Simulation summary

IrCu (P4/nmm) / PET-OMAD-S (machine-learned potential) / unit-cell volume (4 atoms) 51.53 Å³
Ti$_{3}$Ir$_{2}$CoIn$_{2}$Al (Amm2) / DFT-PBEsol / unit-cell volume (Z = 2) 279.5 Å³
Mn$_{2}$HfTiO$_{6}$ (R3) / MACE-MPA-0 (machine-learned potential) / unit-cell volume (hexagonal axes) 360.6 Å³ / number of formula units Z 3
Co$_{2}$Ni$_{2}$SiGe (P3m1) / DFT-PBE / unit-cell volume 67.69 Å³ / number of formula units Z 1 / volume per atom 11.28 Å³
NbFeCoSi (F-43m) / r2SCAN+rVV10 / unit-cell volume (16 atoms) 197.6 Å³ / volume per atom 12.35 Å³
AuNiS2 (C2/c) / DFT-r2SCAN / unit-cell volume 274.4 Å³ / number of formula units Z 4
ZnMnCrTe$_{3}$ (P3m1) / r2SCAN+rVV10 / unit-cell volume 1961 Å³ / number of atoms in the cell 78
KAlSiO$_{4}$ (I$\bar{4}$) / SOGGA11 / unit-cell volume 236.3 Å³ / number of atoms in the cell 14 / volume per atom 16.88 Å³